First-principles data

* HfNi$_5$As (#123): r2SCAN conventional cell volume (7 atoms) 90.31 Å³
* dipotassium dimolybdate (#12): r2SCAN conventional cell volume (22 atoms) 444.2 Å³
* Sc$_2$AlN$_3$ (#164): LDA conventional cell volume 59.56 Å³, number of atoms in the cell 6
* strontium tantalum oxynitride (#20): r2SCAN conventional cell volume 522.4 Å³, number of formula units Z 8
* HfTaNbC$_3$ (#107): PET-OMAD-S (machine-learned potential) conventional cell volume 136.2 Å³, number of formula units Z 2
* wurtzite gallium(III) nitride (#186): r2SCAN+D3(BJ) conventional cell volume (Z = 2) 45.37 Å³
* ordered Zr$_{0.5}$Ti$_{0.5}$Ge$_{0.5}$Si$_{1.5}$ (#5): HSE06 conventional cell volume (12 atoms) 187.3 Å³, volume per atom 15.61 Å³
* ScSbO3 (R-3): optB86b-vdW conventional cell volume (hexagonal axes, 30 atoms) 483.9 Å³
* CaSn$_2$Sb (#123): SOGGA conventional cell volume 103.0 Å³, number of formula units Z 1, volume per atom 25.74 Å³
* ScMnGe (Pnma): PET-OMat-S (machine-learned potential) conventional cell volume (12 atoms) 199.9 Å³
* body-centered cubic wolfram: PBEsol conventional cell volume 31.33 Å³, number of atoms in the cell 2
* Ag$_2$Nb$_4$O$_{11}$ (#9): r2SCAN conventional cell volume 833.0 Å³, number of formula units Z 4
* K3Fe2Br2Cl7 (C2): r2SCAN+U+rVV10 conventional cell volume 728.6 Å³, number of atoms in the cell 28
* SrCu$_3$Hf$_4$O$_{12}$ (#204): r2SCAN conventional cell volume 467.2 Å³, number of atoms in the cell 40
* ordered Cd$_{0.25}$Hg$_{0.75}$S$_{0.75}$Se$_{0.25}$ (#38): PBE conventional cell volume (16 atoms) 441.2 Å³
* NaLiPd$_2$ (#187): r2SCAN conventional cell volume 61.40 Å³, number of formula units Z 1
* bromellite (beryllia): PBEsol conventional cell volume (4 atoms) 27.55 Å³
* Mg$_2$Fe$_3$SbO$_9$ (#193): r2SCAN+U conventional cell volume 331.2 Å³, number of atoms in the cell 30
* Ba2AlTaO6 (Fm-3m): r2SCAN+rVV10 conventional cell volume (Z = 4) 502.6 Å³
* Nb$_2$TaMo$_3$ (#35): PET-OMAD-S (machine-learned potential) conventional cell volume 196.8 Å³, number of formula units Z 2
* Sn3As2Se6 (P-3): PBEsol conventional cell volume (Z = 1) 300.5 Å³, volume per atom 27.32 Å³
* SrPdAgAsSb (#129): MACE-MPA-0 (machine-learned potential) conventional cell volume 238.2 Å³, number of formula units Z 2, volume per atom 23.82 Å³
* Ag3CuS2 (I41/amd): revTPSS conventional cell volume 828.0 Å³, number of atoms in the cell 48
* Zr$_6$MnZn$_5$ (#71): PBEsol conventional cell volume (24 atoms) 419.4 Å³, volume per atom 17.47 Å³